Calculated properties

According to DFT-PBE, NaLiTi2O4 (#12) has a cell volume of 161.0 Å³ and a number of formula units Z of 2.
According to HSEsol, ZrTiTa2Si2 (#107) has a conventional cell volume of 203.4 Å³ and a number of formula units Z of 2.
At the rev-vdW-DF2 level, Cu2SO4 (#13) shows a unit-cell volume of 182.2 Å³, a number of atoms in the cell of 14 and a volume per atom of 13.02 Å³.
According to GFN1-xTB (tight binding), Al4P3As (#160) has a unit cell volume (hexagonal axes) of 1030 Å³ and a number of formula units Z of 6.